Simulation summary

| formula | space group | method | result |
|---|---|---|---|
| Zr2TaGe2 | P4/mbm | r²SCAN | shear modulus 101 GPa; Young's modulus 248 GPa; Poisson ratio 0.23; density 9.20 g/cm³; hydrostatic bulk modulus 155 GPa; universal anisotropy index 0.15 |
| ZnTi₆Se₂ | P-62m, no. 189 | r²SCAN | interband ε2 (0.5 eV) 64; interband ε2 (0.75 eV) 62; interband ε2 (1 eV) 45; interband ε2 (1.25 eV) 40; interband ε2 (1.5 eV) 32; interband ε2 (2 eV) 20 |